Compound  Space group  Theory  Result
Sc6WTe2  P-62m, No. 189  r²SCAN  energy above hull 30 meV/atom; cohesive energy 4.67 eV/atom; states at Fermi level 0.83 per eV per atom; unenhanced Sommerfeld coefficient 17.64 mJ/(mol K²); density 5.70 g/cm³; formation energy with spin-orbit coupling -0.581 eV/atom
AgHgSI  Pmma  r2SCAN+rVV10  vibrational entropy (50 K) 56.4 J/(mol K); vibrational entropy (100 K) 103.2 J/(mol K); vibrational entropy (200 K) 162.0 J/(mol K); vibrational entropy (298 K) 199.2 J/(mol K); vibrational entropy (600 K) 267.2 J/(mol K); vibrational entropy (1000 K) 318.0 J/(mol K)
BaRhIrSn2  I-4m2, No. 119  PBEsol+DMFT  electronic heat capacity coefficient γ 4.860 mJ/(mol K²)
Ti4Ta2WMo2  P-1, No. 2  r²SCAN  energy above hull 43 meV/atom; cohesive energy 6.05 eV/atom; states at Fermi level 0.94 per eV per atom; unenhanced Sommerfeld coefficient 19.89 mJ/(mol K²); density 10.34 g/cm³; formation energy with spin-orbit coupling -0.059 eV/atom